Calculated properties

compound  space group  method  shear modulus [GPa]  E-modulus [GPa]  Poisson's ratio (μ)  density [g/cm³]  bulk modulus −V(∂P/∂V) [GPa]  universal anisotropy index (5G_V/G_R + K_V/K_R − 6)  expt.
nitrosyl fluoride  P212121  r2SCAN+rVV10  6.6  16.5  0.25  2.03  10.9  0.33  NOF (solid): density 1.719 g/cm³ (solid, below melting point)
PtCa3Ba  I4mm  r2SCAN+rVV10  12.7  31.7  0.24  3.86  19.5  0.48  -
CrBa2O3F  P4/nmm  r2SCAN+U  45.4  117  0.29  6.01  91.8  0.90  -
Co5Ni6Pt  Cmmm  DFT (r2SCAN)  91.3  241  0.32  10.5  222  2.9  -